Computed values

PdCd2Au (Fmmm)
functional: r²SCAN
remark: doubtful: the cell and its end members may not have kept one structure
PdAu3–PdCd3 mixing energy (I4/mmm endmembers as reference): -132.7 meV atom⁻¹